Calculated properties

According to r2SCAN, orthorhombic FeMnTa (Imma) has a calculated band gap including spin-orbit coupling of 0.00 eV.